Calculated properties

Ti8In (space group I4/mmm) by r2SCAN meta-GGA → energy above hull (E_hull) 33 meV atom⁻¹, cohesive energy per atom 4.48 eV per atom, density of states at the Fermi level 0.92 per eV per atom, bare linear specific-heat coefficient γb 19.53 mJ/(mol K²), ρ_calc 5.17 g cm⁻³
SnO₂ (space group Pbcn) by a learned potential, quasi-harmonic to first order, at constant pressure, without any electrons' part, on a structure that the potential relaxed and DFT didn't → constant-pressure heat capacity at room temperature from a machine-learning potential 54.6 J/(mol K) [lab value: SnO2 (tetragonal, P42/mnm): heat capacity 52.6 J/(mol K) (298 K)]
V₃MnO₈ (space group Cm) by r2SCAN+U → energy above hull (E_hull) 47 meV atom⁻¹, density of states at the Fermi level 0.11 per eV per atom, bare linear specific-heat coefficient γb 3.2 mJ/(mol K²), ρ_calc 4.03 g cm⁻³
PdRuYSi₂ (space group I4̄m2) by r2SCAN meta-GGA → energy above hull (E_hull) 13 meV atom⁻¹, cohesive energy per atom 5.73 eV per atom, density of states at the Fermi level 0.47 per eV per atom, bare linear specific-heat coefficient γb 5.50 mJ/(mol K²), ρ_calc 7.08 g cm⁻³
type-I clathrate Au₃Ba₄Si₂₀ by r2SCAN meta-GGA → Cv (T = 50 K) 159 J/(mol K), Cv (T = 100 K) 319 J/(mol K), Cv (T = 200 K) 513 J/(mol K), Cv (T = 298 K) 589 J/(mol K), Cv (T = 600 K) 651 J/(mol K), Cv (T = 1000 K) 664 J/(mol K)
Am4Ti4O9S4 (space group Cm) by r2SCAN meta-GGA → energy above hull (E_hull) 32 meV atom⁻¹, cohesive energy per atom 6.02 eV per atom, density of states at the Fermi level 0.62 per eV per atom, bare linear specific-heat coefficient γb 30.9 mJ/(mol K²), ρ_calc 7.65 g cm⁻³, formation energy per atom including spin-orbit coupling -2.927 eV per atom
Pd6PtZn (space group Fm-3m) by r2SCAN meta-GGA → energy above hull (E_hull) 0.0 meV atom⁻¹, cohesive energy per atom 4.17 eV per atom, density of states at the Fermi level 1.39 per eV per atom, bare linear specific-heat coefficient γb 26.24 mJ/(mol K²), ρ_calc 12.69 g cm⁻³, formation energy per atom including spin-orbit coupling -0.203 eV per atom
Ba2ScGaS5 (space group Cmc21) by r2SCAN+rVV10 → Cv (T = 50 K) 59.4 J/(mol K), Cv (T = 100 K) 128.7 J/(mol K), Cv (T = 200 K) 189.0 J/(mol K), Cv (T = 298 K) 207.0 J/(mol K), Cv (T = 600 K) 219.6 J/(mol K), Cv (T = 1000 K) 223.2 J/(mol K)
Mg₄P₆N₁₂Se (space group I4̄3m) by r2SCAN meta-GGA → phonon entropy at 50 K 9 J/(mol K), phonon entropy at 100 K 51 J/(mol K), phonon entropy at 200 K 166 J/(mol K), phonon entropy at 298 K 278 J/(mol K), phonon entropy at 600 K 568 J/(mol K), phonon entropy at 1000 K 830 J/(mol K)
Al₁₆Ni₇Ti₆ (space group Fm3̄m) by r2SCAN meta-GGA → phonon entropy at 50 K 26 J/(mol K), phonon entropy at 100 K 145 J/(mol K), phonon entropy at 200 K 435 J/(mol K), phonon entropy at 298 K 670 J/(mol K), phonon entropy at 600 K 1140 J/(mol K), phonon entropy at 1000 K 1499 J/(mol K)
Au₃Rh₃La₈N (space group R3̄m) by r2SCAN meta-GGA → energy above hull (E_hull) 83 meV atom⁻¹, cohesive energy per atom 5.01 eV per atom, density of states at the Fermi level 0.55 per eV per atom, bare linear specific-heat coefficient γb 19.4 mJ/(mol K²), ρ_calc 7.85 g cm⁻³, formation energy per atom including spin-orbit coupling -0.827 eV per atom
ZnAu₆Hf (space group C2/m) by r2SCAN meta-GGA → energy above hull (E_hull) 40 meV atom⁻¹, cohesive energy per atom 3.84 eV per atom, density of states at the Fermi level 0.30 per eV per atom, bare linear specific-heat coefficient γb 5.60 mJ/(mol K²), ρ_calc 17.06 g cm⁻³, formation energy per atom including spin-orbit coupling -0.314 eV per atom
ScZr2 (space group Cmcm) by r2SCAN meta-GGA → energy above hull (E_hull) 17 meV atom⁻¹, cohesive energy per atom 5.13 eV per atom, density of states at the Fermi level 1.00 per eV per atom, bare linear specific-heat coefficient γb 7.08 mJ/(mol K²), ρ_calc 5.31 g cm⁻³
Ga₄YLa₂ (space group Immm) by r2SCAN meta-GGA → energy above hull (E_hull) 53 meV atom⁻¹, cohesive energy per atom 4.05 eV per atom, density of states at the Fermi level 0.70 per eV per atom, bare linear specific-heat coefficient γb 11.55 mJ/(mol K²), ρ_calc 6.11 g cm⁻³
NiCo₂Si₂ (space group P4/mbm) by r2SCAN meta-GGA → energy above hull (E_hull) 108 meV atom⁻¹, cohesive energy per atom 5.03 eV per atom, density of states at the Fermi level 0.54 per eV per atom, bare linear specific-heat coefficient γb 6.30 mJ/(mol K²), ρ_calc 7.17 g cm⁻³
Ti₂Se (space group Pnma) by r2SCAN meta-GGA → energy above hull (E_hull) 6 meV atom⁻¹, cohesive energy per atom 4.89 eV per atom, density of states at the Fermi level 0.70 per eV per atom, bare linear specific-heat coefficient γb 4.95 mJ/(mol K²), ρ_calc 5.96 g cm⁻³